Simulation summary

Within r2SCAN+rVV10, P4O7S (space group No. 2) is found to have a bulk modulus of 12 GPa.
Within r2SCAN meta-GGA, Hg2CdSe2S (space group Cmc21) is found to have a bulk modulus of 53 GPa.